{"formula": "Ti2GeSi3", "sg": "P2/c, no. 13", "xc": "r2SCAN", "unit cell volume [Å³]": 173.3, "number of formula units Z": 2, "volume per atom [Å³]": 14.44}
{"formula": "Hf3Zr3FeBi2", "sg": "P-62m, no. 189", "xc": "LDA", "cell volume V (Z = 1) [Å³]": 186.1}
{"formula": "NaAgAs", "sg": "Imm2, no. 44", "xc": "r2SCAN", "cell volume V [Å³]": 243.5, "number of atoms in the cell": 12}
{"formula": "Sn2HfS4Se2", "sg": "C2/m, no. 12", "xc": "rVV10", "volume of the conventional unit cell [Å³]": 446.9, "number of formula units Z": 2}
{"formula": "K2CaY2Se5", "sg": "R3m, no. 160", "xc": "r2SCAN+rVV10", "unit cell volume (hexagonal axes) [Å³]": 848.4, "number of formula units Z": 3, "volume per atom [Å³]": 28.28}
{"formula": "Cs5Rb3Te4", "sg": "Pm", "xc": "PBEsol", "volume of the unit cell [Å³]": 579.7, "number of atoms in the cell": 12}
{"formula": "Hf2V", "sg": "C2/m", "xc": "HSE06", "unit cell volume (12 atoms) [Å³]": 234.8}
{"formula": "Pt3Al7", "sg": "Im-3m, no. 229", "xc": "r2SCAN", "volume of the conventional unit cell (Z = 4) [Å³]": 664.8}